| Crystal | Theory | Remark | Static relative permittivity |
|---|---|---|---|
| amorphous Hf76Sr24 oxide | DFT (r2SCAN) | a learned potential made the glass | 17.336 |
| non-crystalline GeSeS (atomic ratio Ge:Se:S = 28:49:23) | DFT (r2SCAN) | a learned potential made the glass | 7.458 |
| non-crystalline Al32B8O60 | DFT (r2SCAN) | a learned potential made the glass | 7.645 |
| amorphous Si66Zr25Al9 oxide | DFT (r2SCAN) | a learned potential made the glass | 6.868 |
| non-crystalline Al23.8Ca20.3O55.9 | DFT (r2SCAN) | a learned potential made the glass | 10.451 |
| non-crystalline Si30.8Zn3.8O65.4 | DFT (r2SCAN) | a learned potential made the glass | 4.406 |
| amorphous Sb38As6Se36Te20 | DFT (r2SCAN) | a learned potential made the glass | 34.6 |
| amorphous Ti55Zr45 oxide | DFT (r2SCAN) | a learned potential made the glass | 25.417 |
| non-crystalline Zn19.4Ga10.3W5.6Sn4.4O60.3 | DFT (r2SCAN) | a learned potential made the glass | 14.8 |
| non-crystalline Hf26.7Si6.7O66.7 | DFT (r2SCAN) | a learned potential made the glass | 15.021 |
| non-crystalline Ta12.2Zr10Hf9.1O68.7 | DFT (r2SCAN) | a learned potential made the glass | 19.669 |
| amorphous Ge13Se65Te22 | r²SCAN+rVV10 | a learned potential made the glass | 13.3 |
| non-crystalline B31.9Mg15.7O30.4N22 | DFT (r2SCAN) | a learned potential made the glass | 7.20 |
| amorphous Si31Ge7Te62 | DFT (r2SCAN) | a learned potential made the glass | 11.321 |
| non-crystalline Sn15.2Al11.1Ga10.7O63 | DFT (r2SCAN) | a learned potential made the glass | 12.026 |
| non-crystalline Si29.3La6.9O53.6N10.2 | DFT (r2SCAN) | a learned potential made the glass | 8.495 |
| amorphous Hf66Ti28Nb6 oxide | DFT (r2SCAN) | a learned potential made the glass | 22.246 |
| non-crystalline GeSeS (atomic ratio Ge:Se:S = 20:71:9) | DFT (r2SCAN) | a learned potential made the glass | 7.494 |
| non-crystalline InGeSbSe (atomic ratio In:Ge:Sb:Se = 10:21:29:40) | DFT (r2SCAN) | a learned potential made the glass | 28.676 |
| non-crystalline In30.8Sn5.1Ga3.1O61 | DFT (r2SCAN) | a learned potential made the glass | 16.688 |
| non-crystalline GeTeSe (atomic ratio Ge:Te:Se = 33:6:61) | DFT (r2SCAN) | a learned potential made the glass | 9.139 |
| non-crystalline Si20.5Al10.8Y4.7O64.1 | DFT (r2SCAN) | a learned potential made the glass | 6.21 |
| non-crystalline Hf18.6Ta7.6Y7O66.8 | DFT (r2SCAN) | a learned potential made the glass | 17.819 |
| amorphous Si37C31H18N14 at 2.300 g/cm³ | DFT (r2SCAN) | a learned potential made the glass | 8.387 |
| non-crystalline Zr24Hf5.3Si4O66.7 | DFT (r2SCAN) | a learned potential made the glass | 20.127 |
| non-crystalline GeTeSe (atomic ratio Ge:Te:Se = 23:48:29) | r²SCAN+rVV10 | a learned potential made the glass | 20.0 |
| non-crystalline GeSe (atomic ratio Ge:Se = 39:61) | DFT (r2SCAN) | a learned potential made the glass | 12.905 |
| non-crystalline Zr20.5Hf8.5Al5.1O65.8 | DFT (r2SCAN) | a learned potential made the glass | 19.233 |
| non-crystalline SiC (ρ = 2.513 g/cm³) | DFT (r2SCAN) | a learned potential made the glass | 13.050 |
| non-crystalline Al31La7.2Hf4.2O40.8N16.7 | DFT (r2SCAN) | a learned potential made the glass | 13.966 |
| non-crystalline Sn24.6Ga10.5O64.9 | DFT (r2SCAN) | a learned potential made the glass | 14.167 |
| non-crystalline GeSiSe (atomic ratio Ge:Si:Se = 8:34:58) | DFT (r2SCAN) | a learned potential made the glass | 7.876 |